[r²SCAN] zirconium rhodium palladium boride Zr2Rh4Pd2B (I4/mmm): L* value = 78, color coordinate a* = 1, b* (CIELAB color) = -2, C* = 3
[r²SCAN] Y-Sc-In compound YScIn2 (Fm-3m): L* value = 80, color coordinate a* = 1, b* (CIELAB color) = -2, C* = 2
[r²SCAN] As3P (Cmcm): L* value = 80, color coordinate a* = -1, b* (CIELAB color) = -2, C* = 2
[r²SCAN] yttrium gallium silicide YGa2Si (P4/mmm): L* value = 86, color coordinate a* = 0.00, b* (CIELAB color) = -1, C* = 1
[r²SCAN+rVV10] Ta10TeSe3 (P4mm): L* value = 76, color coordinate a* = 0.00, b* (CIELAB color) = 8, C* = 8
[r²SCAN] lanthanum rhodium tin boride La2Rh5SnB2 (P4/mbm): L* value = 72, color coordinate a* = -1, b* (CIELAB color) = 0.00, C* = 1
[r²SCAN] Y10Ge3Si3 (P-62m): L* value = 73, color coordinate a* = 3, b* (CIELAB color) = -2, C* = 3
[r²SCAN] Pt-Ag-Au compound PtAgAu2 (Cm): L* value = 80, color coordinate a* = 3, b* (CIELAB color) = 5, C* = 5
[r²SCAN] Ba-Zn-Ga-Al compound Ba2Zn4Ga3Al (P-4m2): L* value = 78, color coordinate a* = -1, b* (CIELAB color) = -2, C* = 2
[r²SCAN+rVV10] Y8PTe4S3 (R-3m): L* value = 68, color coordinate a* = 0.00, b* (CIELAB color) = 17, C* = 17
[r²SCAN] Rh-Hf-Al compound Rh2HfAl (I4/mmm): L* value = 73, color coordinate a* = 4, b* (CIELAB color) = 9, C* = 10
[r²SCAN] Sc3TiIr4 (P4/mmm): L* value = 75, color coordinate a* = 7, b* (CIELAB color) = 5, C* = 8